Computed values

Task: estimate the PET-OMAD-S (machine-learned potential) result for GaAl2PSb2 (P3m1).
Answer: unit cell volume 156.0 Å³, number of formula units Z 1 and volume per atom 26.00 Å³

Q: What does PBEsol give for AgIn2AsS4 (Pmn21)?
A: The unit cell volume (Z = 2) is 374.0 Å³ and the volume per atom is 23.37 Å³.

Q: What does r2SCAN give for Hf3Zr3C2N4 (Pm)?
A: The unit cell volume is 145.4 Å³ and the number of atoms in the cell is 12.

Task: estimate the PBE+U result for anti-NiAs-type chromium monohydride.
Answer: unit cell volume 38.96 Å³, number of formula units Z 2 and volume per atom 9.740 Å³

Q: What does r2SCAN give for Hf2TiN3 (P63mc)?
A: The unit cell volume is 131.2 Å³ and the number of formula units Z is 2.

Task: estimate the r2SCAN result for Sr2ScBiO6 (Fm-3m).
Answer: unit cell volume (Z = 4) 564.1 Å³

Q: What does PBEsol give for MgZnO2 (P3m1)?
A: The unit cell volume is 47.33 Å³ and the number of formula units Z is 1.

Q: What does r²SCAN+rVV10 give for RbCeO2(OH) (Pmma)?
A: The unit cell volume (12 atoms) is 186.0 Å³.

Q: What does r²SCAN+rVV10 give for Sr2MgAs2 (Cmc21)?
A: The unit cell volume is 569.6 Å³ and the number of formula units Z is 4.

Task: estimate the SevenNet-0 (machine-learned potential) result for TlLi2BiCl6 (R-3).
Answer: unit cell volume (hexagonal axes, 30 atoms) 895.3 Å³

Task: estimate the r2SCAN result for Ti5O9(OH)2 (C2).
Answer: unit cell volume 378.0 Å³, number of atoms in the cell 36 and volume per atom 10.50 Å³

Q: What does HSEsol give for Ag16HgCd7Si8S32 (Cm)?
A: The unit cell volume is 2767 Å³, the number of formula units Z is 2 and the volume per atom is 21.62 Å³.